compound	space group	method	optical absorption per unit volume of a small spherical particle in water between 400 and 700 nm [μm²/μm³]	optical absorption per unit volume of a small spherical particle in water between 700 and 1350 nm [μm²/μm³]
Ta<sub>4</sub>Nb<sub>5</sub>Rh<sub>2</sub>	C2/m	DFT (r2SCAN)	13	3.0
Y<sub>3</sub>ZrAl<sub>8</sub>	P3m1	DFT (r2SCAN)	11	4.7
V<sub>4</sub>AlGeC<sub>2</sub>	P-6m2	DFT (r2SCAN)	13	6.0
MgNiIn	P21/m	DFT (r2SCAN)	18	6.5
LaPdAsO	P4/nmm	DFT (r2SCAN)	9.4	17
Ba<sub>2</sub>Rh<sub>5</sub>Ge<sub>4</sub>	Fmmm	DFT (r2SCAN)	21	5.7
Sr<sub>2</sub>PdAg<sub>2</sub>	C2/m	DFT (r2SCAN)	31	8.2
Zr3RhS	Cmcm	DFT (r2SCAN)	17	4.2
Au7Ga5	P-1	DFT (r2SCAN)	13	2.8
TaNbMn<sub>2</sub>	Fm-3m	DFT (r2SCAN)	6.8	2.0
MgVRuRh	F-43m	DFT (r2SCAN)	7.6	2.4
BaCu<sub>2</sub>Ge<sub>2</sub>	I4/mmm	DFT (r2SCAN)	19	10
CaPtAl<sub>4</sub>Ge<sub>2</sub>	R-3m	DFT (r2SCAN)	11	7.9
Ni<sub>4</sub>Sb<sub>3</sub>Se<sub>5</sub>	R3	DFT (r2SCAN)	12	5.8
Ca<sub>2</sub>Ga<sub>2</sub>Ge	C2/m	DFT (r2SCAN)	13	4.6
LaRhGa<sub>2</sub>	Cmmm	DFT (r2SCAN)	23	5.3
TiNiGa	P63/mmc	DFT (r2SCAN)	14	4.4
CaAu<sub>6</sub>Si<sub>2</sub>	P4/mmm	DFT (r2SCAN)	19	4.9
Y2Au3Al4Si	P-4m2	DFT (r2SCAN)	15	6.4
SrAu2Sn2	P21/m	DFT (r2SCAN)	21	6.0
La<sub>4</sub>Bi<sub>3</sub>N<sub>2</sub>	C2/m	r²SCAN+rVV10	11	8.0
La<sub>2</sub>NiRhGe<sub>4</sub>	Amm2	DFT (r2SCAN)	17	7.3
BaSrCu4Si2	P-6m2	DFT (r2SCAN)	27	6.0
ScPd<sub>2</sub>Sn<sub>2</sub>	Pmmn	DFT (r2SCAN)	16	5.5